First-principles data

LiMn4O8 [P2/m] by r2SCAN+U -> magnetic moment per formula unit 13.0 μB